Computed values

Sc2Se3 [Fddd]
functional: DFT-r2SCAN
EPC constant λ at an n-type doping level of 0.1 electrons/atom (r2SCAN): 0.22
Allen-Dynes logarithmic average frequency ωln for n-type doping of 0.1 carriers per atom, calculated with r2SCAN: 18.6 meV
superconducting critical temperature Tc at an electron doping of 0.1 per atom (anisotropic theory, r2SCAN): 0.0 K
SC transition temperature (r2SCAN, electron-doped, 0.1 e⁻/atom): 0.0 K